r2SCAN meta-GGA gives Au12 Cu1 Zn7 (R-3, #148) a mean Bader charge (Cu) of 0.31 e, a mean Bader charge (Au) of -0.40 e and a mean Bader charge (Zn) of 0.63 e. HSE06 hybrid DFT gives Hf3 Si4 Ta4 Ti1 (Amm2, #38) a volume of 17 Å³/atom. r2SCAN+rVV10 gives Pm-3m TmAu(110) on F-43m ScPdSb(110) (remark: this method failed a lab check: work of separation) a work of separation of 2.16 J/m². HSE06 with spin–orbit coupling predicts that CB electrons in lithium metaborate (I-42d, #122) has a highest power factor over relaxation time (300 K) of 3.1 ×10¹⁰ W/(m K² s), a highest power factor over relaxation time (600 K) of 8.6 ×10¹⁰ W/(m K² s) and a highest power factor over relaxation time (900 K) of 16 ×10¹⁰ W/(m K² s).